DFT results

Formula  Symmetry  Method  Vibrational entropy (50 K) [J/(mol K)]  Vibrational entropy (100 K) [J/(mol K)]  Vibrational entropy (200 K) [J/(mol K)]  Vibrational entropy (298 K) [J/(mol K)]  Vibrational entropy (600 K) [J/(mol K)]  Vibrational entropy (1000 K) [J/(mol K)]
Ni(NO3)2·2H2O  P21/c  r²SCAN+U+rVV10  15  58  148  222  393  546